Simulation summary

According to r2SCAN+rVV10 with HSE06 band edges, the As (0001)/1L-ZrSe2 contact (remark: this method failed a lab check: a barrier's change between two contacts, against spectra) has an n-type barrier height of 0.236 eV and a p-type barrier height of 0.806 eV.
At the r2SCAN with HSE06 band edges level, a film of K on Si (111) shows an n-type barrier height of 0.855 eV and a p-type barrier height of 0.264 eV. In the lab, K on Si shows a Schottky barrier for electrons of 0.73 eV ((111) face, 80 K, n-type Si, polycrystalline metal, UHV cleaved, C-V).
According to r2SCAN+rVV10 with HSE06 band edges, a ThSe (100) contact to Y2Si2O7 (110) (remark: this method failed a lab check: a barrier's change between two metals on one substrate) has an n-type barrier height of 1.41 eV and a p-type barrier height of 5.20 eV.
At the r2SCAN+rVV10 with HSE06 band edges level, P21/c Pd7Se2(001) on P63mc ZnO(11-20) (remark: this method failed a lab check: a barrier's change between two metals on one substrate) shows an n-type barrier height of 0.601 eV and a p-type barrier height of 1.92 eV.